DFT results

- LiGaSSe in No. 24, -1% (010) biaxial strain: hybrid DFT (HSE06) (remark: doubtful: two programs disagree under PBEsol) shortest Ga nearest-neighbour distance 2.293 angstrom